Calculated properties

According to r2SCAN, monoclinic Fe2LuO4 (Pm) has a mean-field critical temperature of 840 K and a paramagnetic Curie–Weiss temperature of 29 K.
According to r2SCAN, hexagonal Ir2YBa3O9 (P63/mmc) has a mean-field critical temperature of 34 K and a paramagnetic Curie–Weiss temperature of 34 K.